First-principles data

interface of CdSe1−xTex (x = 0.125) with AlAs1−xSbx (x = 0.9375), (110) orientation, at the in-plane lattice constant of InAs
functional: HSE06 + spin-orbit coupling
hole barrier from the first layer into the second layer: -0.970 eV
theoretical band gap of the first layer: 1.232 eV
theoretical band gap of the second layer: 1.426 eV

interface of InP with GaP1−xSbx (x = 0.6875), (110) orientation, at the in-plane lattice constant of InP
functional: HSE06 + spin-orbit coupling
hole barrier from the first layer into the second layer: -0.911 eV
theoretical band gap of the first layer: 1.384 eV
theoretical band gap of the second layer: 0.833 eV

interface of AlAs0.0625P0.1875Sb0.75 with ZnTe, (110) orientation, at the in-plane lattice constant of GaSb
functional: HSE06 + spin-orbit coupling
hole barrier from the first layer into the second layer: 0.316 eV
theoretical band gap of the first layer: 1.370 eV
theoretical band gap of the second layer: 1.953 eV

interface of YScO3 with Sr0.5Pb0.5Zr0.25Hf0.75O3, (001) orientation, at the in-plane lattice constant of PrScO3
functional: a dielectric-dependent hybrid + spin-orbit coupling
hole barrier from the first layer into the second layer: -0.724 eV
theoretical band gap of the first layer: 6.354 eV
theoretical band gap of the second layer: 4.228 eV

AlAs/In0.4375Al0.5625P on GaAs(001)
functional: HSE06 + spin-orbit coupling
hole barrier from the first layer into the second layer: 0.263 eV
theoretical band gap of the first layer: 1.971 eV
theoretical band gap of the second layer: 2.177 eV

InAs0.125P0.875/Zn0.125Mg0.875S0.75Te0.25 on CdS0.9375Te0.0625(110)
functional: HSE06 + spin-orbit coupling
hole barrier from the first layer into the second layer: 0.777 eV
theoretical band gap of the first layer: 1.231 eV
theoretical band gap of the second layer: 2.816 eV

interface of AlP1−xSbx (x = 0.1875) with AlxGa1−xAs (x = 0.875), (001) orientation, at the in-plane lattice constant of GaAs
functional: HSE06 + spin-orbit coupling
hole barrier from the first layer into the second layer: 0.047 eV
theoretical band gap of the first layer: 1.522 eV
theoretical band gap of the second layer: 1.965 eV

interface of CdS1−xSex (x = 0.875) with InP1−xSbx (x = 0.4375), (110) orientation, at the in-plane lattice constant of GaSb
functional: HSE06 + spin-orbit coupling
hole barrier from the first layer into the second layer: -1.098 eV
theoretical band gap of the first layer: 1.422 eV
theoretical band gap of the second layer: 0.529 eV

interface of AlxGa1−xN (x = 0.4375) with AlxGa1−xN (x = 0.875), (0001) orientation, at the in-plane lattice constant of AlN
functional: HSE06 + spin-orbit coupling
remark: this method failed a lab check: barrier for holes
hole barrier from the first layer into the second layer: 0.430 eV

interface of ZnSe with AlAs, (110) orientation, at the in-plane lattice constant of GaAs
functional: HSE06 + spin-orbit coupling
hole barrier from the first layer into the second layer: -0.522 eV
theoretical band gap of the first layer: 2.318 eV
theoretical band gap of the second layer: 1.969 eV
experimental value: the interface of AlAs with ZnSe: valence band offset 0.2 eV (in size, (001) face, Se-rich interface)